First-principles data

Y2Pd3Al (P63/mmc) was studied in DFT-r2SCAN, where its C_abs/V of a small sphere in water (400–700 nm) equals 19 μm²/μm³ and its C_abs/V of a small sphere in water (700–1350 nm) equals 4.7 μm²/μm³.

LuBr3 (C2/m, monoclinic) was studied in r2SCAN+rVV10, where its zz component of the Lu electric-field-gradient tensor in its principal axis system equals 0.66 ×10²¹ V/m², its Lu quadrupolar asymmetry parameter ηQ equals 0.32, its Lu NQCC (absolute value) equals 55.4 MHz and its highest NQR transition frequency for Lu equals 11.7 MHz.

Within r2SCAN+U+rVV10, MoAg2KCl8 (P-1, triclinic) is found to have a mean Bader charge on potassium atoms of 0.89 e, a mean Bader charge on silver atoms of 0.72 e, a mean Bader charge on molybdenum atoms of 2.00 e and a mean Bader charge on chlorine atoms of -0.54 e.

Within r2SCAN + SOC, holes in scheelite-type YVO4 (I41/a) is found to have a Seebeck coefficient at 900 K and a carrier concentration of 1e+18 cm⁻³ of 856 μV/K, a Seebeck coefficient at 900 K and a carrier concentration of 1e+19 cm⁻³ of 658 μV/K, a Seebeck coefficient at 900 K and a carrier concentration of 1e+20 cm⁻³ of 460 μV/K and a Seebeck coefficient at 900 K and a carrier concentration of 1e+21 cm⁻³ of 263 μV/K.

Within r2SCANh, SnHf2S4Se2 (P3m1, trigonal) (+1.5% biaxial strain in the (0001) plane) is found to have a calculated band gap Eg of 1.54 eV.

In the lab, NaBO2 (R-3c) shows a density of 2.464 g/cm³ (hexagonal). Within DFT-r2SCAN, NaBO2 (R-3c, rhombohedral) is found to have an E_above_hull of 0.0 meV atom⁻¹, an atomization energy per atom of 5.67 eV/atom and a mass per unit volume of 2.54 g/cm3.

HoRbTe2 (R-3m, rhombohedral) was studied in r2SCAN+rVV10, where its hole eff. mass (ab plane) equals 0.37 m₀ and its hole eff. mass (c direction) equals 2.6 m₀.

Bi6Mg2La3 (C2/m, monoclinic) was studied in r2SCAN+rVV10, where its La 5d partial density of states at the Fermi level per eV per La atom equals 0.12, its La 4f partial density of states at the Fermi level per eV per La atom equals 0.037, its Bi 6s partial density of states at the Fermi level per eV per Bi atom equals 0.014 and its Bi 6p partial density of states at the Fermi level per eV per Bi atom equals 0.13.

NiCo3 (P63/mmc, hexagonal) was studied in DFT-PBEsol, where its average volume per atom equals 10.3 Å³ per atom.

MoSc2O6 (P42/mnm, tetragonal) was studied in DFT-r2SCAN, where its electron effective mass m* equals 2.80 m₀.

Within r2SCAN+rVV10, Pnma BaCO3(100) on F-43m CdTe(111)B is found to have a work of interfacial separation of 0.461 J/m^2, a smallest cross-interface atomic separation of 2.17 Å and an interface dipole potential step ΔV of -1.44 eV.

ScSeS (C2/m, monoclinic) was studied in DFT-r2SCAN, where its r.m.s. amplitude of vibration of scandium parallel to the a axis at 298 K equals 0.108 Å, its rms displacement of Sc along the b axis at 298 K equals 0.089 Å, its square root of the c-axis mean-square displacement (MSD) of Sc at 298 K equals 0.089 Å, its r.m.s. amplitude of vibration of selenium parallel to the a axis at 298 K equals 0.104 Å, its rms displacement of Se along the b axis at 298 K equals 0.102 Å and its square root of the c-axis mean-square displacement (MSD) of Se at 298 K equals 0.119 Å.

NiSrSiN (P4/nmm, tetragonal) was studied in DFT-r2SCAN, where its optical dielectric constant (real part, 633 nm) equals 4.8 and its imaginary part of the relative permittivity at 633 nm equals 6.5.

Mn2Pt5Ga (Pbam) was studied in DFT-r2SCAN, where its mean Bader charge on manganese atoms equals 1.09 e, its mean Bader charge on platinum atoms equals -0.60 e and its mean Bader charge on gallium atoms equals 0.83 e.

SnBa3TeS4 (Cmcm, orthorhombic) was studied in r2SCAN and r2SCAN+rVV10, where its highest LO frequency of the IR-active modes equals 412 cm⁻¹.

ZnTl2 (I4/mcm) (on the lattice of ZnIn2) was studied in DFT-r2SCAN, where its min. optical phonon freq. at Γ (imag. as negative) equals 35.89 cm⁻¹.